First-principles data

With r²SCAN, we obtain for Na₂ZrI₆ (P3̄1m) a density of 4.29 g/cc, a decomposition energy ΔE_d (compound minus competing phases) of 50 meV/atom and an atomization energy per atom of 2.93 eV atom⁻¹.

With r²SCAN, we obtain for HgMgBi (P4/nmm) a ΔH_f of -0.10 eV atom⁻¹.

With anisotropic Eliashberg theory in PBEsol, we obtain for Ti₃O (P3̄1m) an anisotropic Eliashberg T_c of 1.4 K.

Calculations on Rb₂ZnCrF₆ (P4/mmm) with HSE06 yield a magnetic moment per atom of 0.00 Bohr magnetons per atom.

With the learned potential PET-OMATPES, at its own relaxed structure and not DFT's, we obtain for Li9Mn2N4H (I4/m) a volume after relaxation with a machine learning potential of 9.51 Å3/atom, an E_f (MLIP energies, MLIP-relaxed geometries) of -0.436 eV atom⁻¹ and a machine-learned force field energy above the hull of competing phases at MLFF-optimised geometries of 148 meV/atom.

Calculations on Ba₂FeUO₆ (Fm3̄m) with r²SCAN+U yield a density of 7.50 g/cc.

Calculations on C14 YOs₂ (P6₃/mmc) with PBEsol yield a compression modulus of 233 GPa.

With rSCAN, we obtain for KSnP (P6₃/mmc) an electronic DOS in a window of about ±0.2 eV centered on the Fermi energy of 0.548 states/eV per atom.